Calculated properties

crystal  space group  method  remark  result
TiCoB3  Cmcm  r2SCAN  -  cell volume (20 atoms) 163.2 Å³
HfZrSi2As2  P4mm  LAK  -  conventional cell volume (6 atoms) 109.4 Å³; volume per atom 18.23 Å³
RhPt3  I4/mmm  MACE-MPA-0 (machine-learned potential)  -  unit cell volume 122.3 Å³; number of atoms in the cell 8
hafnium disilicide  I4/mmm  SCAN  -  unit cell volume (6 atoms) 94.23 Å³
Y7Ni2Se2  Imm2  r2SCAN  -  volume of the unit cell 543.4 Å³; number of atoms in the cell 22; volume per atom 24.70 Å³
BiMn2O6  P-31m  r2SCAN  -  unit cell volume (Z = 1) 100.1 Å³
PbSnTe2  Amm2  r2SCAN+rVV10  -  unit cell volume (8 atoms) 261.1 Å³
ThAl12  I4/mmm  r2SCAN  -  unit cell volume 452.1 Å³; number of atoms in the cell 26
monoclinic lithium metatitanate  -  r2SCAN  -  unit cell volume 421.9 Å³; number of atoms in the cell 48
Sm3MnAs2  Pnma  PBE  -  volume of the unit cell 567.4 Å³; number of atoms in the cell 24
B-tantalum(V) oxide  -  r2SCAN+D3(BJ)-ATM  -  volume of the conventional unit cell 332.9 Å³; number of atoms in the cell 28
YMoGe  P4/nmm  HSE06  doubtful  cell volume 118.3 Å³; number of atoms in the cell 6; volume per atom 19.72 Å³
RhCu4Al5  C2/m  HSE06  -  unit cell volume (20 atoms) 282.4 Å³; volume per atom 14.12 Å³
TaPd12Sn3  P4/mmm  r2SCAN  -  conventional cell volume (16 atoms) 253.4 Å³
defect chalcopyrite zinc indium selenide  -  r2SCAN  -  volume of the unit cell (Z = 2) 384.5 Å³; volume per atom 27.46 Å³
Zr3C2N  I4/mmm  LDA  -  cell volume (Z = 2) 147.2 Å³; volume per atom 12.26 Å³